formula, symmetry, case, method, result
AlAsO4, Cmmm, -, PBEsol, electron effective mass m* 0.28 mₑ
CH4N2O, Pnma, at 6 GPa, HSE06+D3, calculated smallest direct gap 6.653 eV
intermetallic BaSrPd2In2, P-3m1, -, r2SCAN, compression modulus 44 GPa
SrCuO2 (strontium copper oxide), Cmcm, "Co replacing Cu (Co_Cu), 1 in 8", r2SCAN, maximum spin magnetic moment on a single atom 2.023 μ_B
RbAgHgTe2 (rubidium silver mercury telluride), C2/m, "(100) face, 6.9 Å film", r2SCAN, surface electron affinity 3.05 eV
intermetallic Ca2Sn, Pnma, at 600 K, r2SCAN, lattice thermal conductivity along the a axis 0.72 W m⁻¹ K⁻¹; κph ∥ b 0.88 W m⁻¹ K⁻¹; lattice thermal conductivity along [001] 0.78 W m⁻¹ K⁻¹
Ba2Ga3Si2 (barium gallium silicide), C2/m, -, r2SCAN, ρλ figure of merit along the worst transport axis 52.3 ×10⁻¹⁶ Ω m²
Fm-3m MgO(100) on Fm-3m BaO(100), -, -, r2SCAN+rVV10 with HSE06 band edges, valence band offset of MgO with respect to BaO -1.10 eV; conduction band offset of MgO with respect to BaO 2.37 eV